crystal, symmetry, system, theory, remark, result
rhombohedral La3Rh2Ir7, R-3m, -, r2SCAN meta-GGA, -, spectral reflectance R(λ) at 450 nm 60 %; spectral reflectance R(λ) at 550 nm 64 %; spectral reflectance R(λ) at 633 nm 65 %; spectral reflectance R(λ) at 650 nm 65 %
amorphous In50Hf30Ga20 oxide, -, -, r²SCAN+rVV10, a learned potential made the glass, material density 7.30 g/cm^3
parsonsite (Pb2UO2(PO4)2), -, -, "AMSET without the carriers' screening of phonons (r²SCAN's bands fitted to HSE06's, with spin-orbit coupling)", -, "relative contribution of polar optical phonons to electron scattering in the pure crystal at 900 K 43 %; n-type power factor anisotropy at 900 K (AMSET, best-axis peak over worst-axis value at the same doping) 18.6; AMSET-calculated best-axis power factor (PF) at 900 K, maximized over electron concentration 0.0 μW/(cm K²); electrical conductivity at an electron concentration of 10¹⁹ cm⁻³ and 900 K (AMSET) 0.00 S/cm; AMSET carrier mobility at an n-type doping level of 10¹⁹ cm⁻³ and T = 900 K 0.0 cm²/(V s)"
HfTi5N6, C2/m, -, r2SCAN meta-GGA, -, rigidity modulus 188 GPa; tensile modulus 462 GPa
La8SbP3Te4, R-3m, -, r²SCAN+rVV10, -, average Bader charge of La 1.59 e; average Bader charge of Sb -1.68 e; average Bader charge of P -1.88 e; average Bader charge of Te -1.35 e
Ag3Cu3P2S8, P1, "(010) surface, ending in 2 S over AgCu, from the bulk band edges", HSE06 hybrid DFT, -, surface EA 3.53 eV
rhombohedral Cd4TeSe3, R3m, "V_Se, Wyckoff 3a (0, 0, 0.56), at the chemical potential limit that most favors the defect", r²SCAN+rVV10 with HSE06 band edges, further charges may be stable, formation energy in the +2 charge state with the Fermi level at the valence band maximum 0.65 eV; formation energy in the 0 charge state with the Fermi level at the valence band maximum 1.58 eV; formation energy in the -1 charge state with the Fermi level at the valence band maximum 2.91 eV; formation energy in the -2 charge state with the Fermi level at the valence band maximum 4.18 eV
rhombohedral AlTa3(PO4)6, R3, electron carriers, r²SCAN with spin–orbit coupling, "The electrons are so heavy that they may hop rather than move in bands, which the calculation assumes", maximum power factor per unit relaxation time (PF/τ) at 300 K 3.7 ×10¹⁰ W/(m K² s); maximum power factor per unit relaxation time (PF/τ) at 600 K 4.0 ×10¹⁰ W/(m K² s); maximum power factor per unit relaxation time (PF/τ) at 900 K 3.7 ×10¹⁰ W/(m K² s)